formula, symmetry, theory, remark, result
Sc₄CoBi, "C2/c, #15", DFT (r2SCAN), -, mass density 5.49 g/cm^3
YScS₂, "R3̄m, #166", DFT (r2SCAN), -, mass density 4.24 g/cm^3; signed distance to the hull of all other phases (positive above) 20 meV atom⁻¹; DOS at EF 0.49 per eV per atom
Ca₂Y₄Ir₄Ge₃Si₃, "Cm, #8", DFT (r2SCAN), -, mass density 7.95 g/cm^3; cohesive energy 5.66 eV atom⁻¹; DOS at EF 0.448 per eV per atom
Rb2HAsO4·2H2O, P21/c, DFT (r2SCAN), -, mass density 3.14 g/cm^3
melt-quenched amorphous Ge₀.₄₉S₀.₃₇Se₀.₁₄, -, r2SCAN+rVV10, a learned potential made the glass, ρ 3.96 g/cm^3
TcRuSi, "I4mm, #107", DFT-PBEsol, -, mass density 9.76 g/cm^3; signed distance to the hull of all other phases (positive above) 67 meV atom⁻¹; DOS at EF 0.71 per eV per atom
CuAt, "I4/m, #87", r2SCAN+rVV10, -, mass density 7.30 g/cm^3
Bi₃NiO₆, "P1̄, #2", r2SCAN+U+rVV10, -, mass density 8.81 g/cm^3; signed distance to the hull of all other phases (positive above) 39 meV atom⁻¹